Crystal & Space group & System & Theory & Remark & Result \\
\hline
B4N2PAs & P3m1 & - & GFN1-xTB (tight binding) & - & elastic Debye temperature θ$_D$ 972.9 K \\
Sc$_4$N & P4/mmm & - & r2SCAN & - & ρ 3.34 g/cm³; signed distance to the hull of all other phases (positive above) 133 meV per atom; cohesive energy per atom 4.93 eV per atom; density of states at the Fermi level 0.67 per eV per atom \\
Cd$_2$HgSeS$_2$ & Cmc2$_1$ & - & NEVPT2 & - & E(⁴T_1(F)) of Co²⁺ 0.709 eV; Co²⁺ ⁴A_2 → ⁴T_1(P) transition energy 2.28 eV \\
Pd$_3$Mg$_2$Sb & P-3m1 & - & PBEsol+SOC & - & electronic DOS in a window of about ±0.2 eV centered on the Fermi energy 0.375 states/eV per atom \\
AlAuTe$_2$ & Ibam & - & r2SCAN+rVV10 with HSE06 band edges & - & n-type Fermi-level limit below the conduction band edge 0.27 eV \\
C$_{14}$H$_{14}$N$_4$O$_3$ & P-1 & - & r2SCAN+rVV10 & - & effective electron mass in the a direction 8.2 m_e; effective electron mass along a direction 8° from [010] 23 m_e \\
Mg$_3$La on an AlN(10-10) substrate & - & - & r2SCAN with HSE06 band edges & this method failed its lab check & electron injection barrier 2.47 eV; hole injection barrier 3.14 eV \\
(001)-oriented InHBr surface & C2/m & 8.9 Å thin film & HSE03 & - & calculated E$_{gap}$ 3.03 eV \\